DFT results

orthorhombic thallium samarium fluoride TlSm2F7 in Cmmm; HSE (remark: 4f levels left out); theoretical band-gap energy: 6.7 eV
orthorhombic potassium magnesium telluride K2MgTe2 in Ibam; r2SCAN+SOC; mean atomic volume: 38 Å³/atom
cubic cobalt tin silicide Co7SnSi16 in Fm-3m; r²SCAN; magnetization M: 0.0 μ_B/atom
Y8C4Bi in C2/m, (110) surface, 6.9 Å film; GGA-PBEsol; work function Φ: 2.9 eV
rhombohedral magnesium chromium titanium sulfide Mg2Cr3TiS8 in R-3m; r²SCAN; Pugh ratio (K/G): 2.85; longitudinal wave velocity: 6.35 km/s; S-wave velocity VS: 3.11 km/s; mean sound velocity vm: 3.49 km/s; Debye temperature θD: 388 K; minimal lattice thermal conductivity (k_min): 0.98 W/mK
cubic Cr-Pd compound Cr3Pd in Pm-3n; LDA (remark: doubtful: it includes the strain energy of another functional's geometry); formation enthalpy: 0.2 eV/atom
Pd3Ge in P63/mmc; MS-PBEl; mean density of states in a window of roughly ±0.2 eV centred on EF: 0.349 states/eV per atom
Sn2SbTe2 in R3m, temperature: 300, bands: hse06, carriers: electrons, doping: 19; phonons at Γ and the response to a field (r2SCAN); relative permittivity εr (static, AMSET input): 77.4; effective energy of the polar optical phonons: 14 meV
RbCoRuF6 in P-1; r2SCAN+U; paramagnetic Curie temperature θp: -36 K
melt-quenched amorphous HfO2-SiO2-ZrO2 (26 mol% SiO2 and 7 mol% ZrO2, balance HfO2); r2SCAN+rVV10 (remark: a learned potential made the glass; this method failed its lab check; its conductivities tend to be low); harmonic (Allen-Feldman) thermal conductivity at 600 K: 0.832 W/mK
orthorhombic Sr3Co2O5Cl2 in Imm2; r2SCAN+U; VB1–VB2 splitting in the spin channel of the VBM: 0.00 eV
tetragonal ordered Mg0.4Cd0.6Se in I-4m2; r2SCAN+rVV10 and r2SCAN; electron–LO-phonon coupling constant αe: 0.560; polaron binding energy for electrons: 16 meV; m*_pol (electron): 0.17 m0; hole polaron coupling constant (Froehlich alpha): 1.25; Eb (hole polaron): 37 meV; hole-polaron mass m_pol: 0.95 m0
orthorhombic La-Zn-Al compound La2ZnAl3 in Fmmm; r²SCAN; plasma frequency ωp: 3.05 eV; RMS Fermi velocity: 3.73 ×10⁵ m/s; product of electrical resistivity ρ and carrier mean free path λ: 21.8 ×10⁻¹⁶ Ω m²; ħω_p,min: 2.99 eV; largest principal value of ωp: 3.16 eV; resistivity scaling figure of merit ρλ for the best axis: 20.2 ×10⁻¹⁶ Ω m²
tetragonal cadmium beryllium telluride CdBeTe2 in P-4m2; r2SCAN+rVV10 shifted to the HSE06 gap; static index of refraction (electronic only): 2.67; ε∞: 7.15; 589 nm refractive index: 2.91; Δn(λ → ∞): 0.070; refractive-index anisotropy at 589 nm: 0.063; photon energy at which the direct absorption coefficient reaches 1 μm⁻¹: 2.55 eV
Cr6CN in P-1; r²SCAN; electronic density of states at the Fermi level N(EF): 0.26 per eV per atom
tetragonal V-Cr-Ru compound V5CrRu4 in P4/mmm; r²SCAN; magnetization M: 0.2 μ_B/atom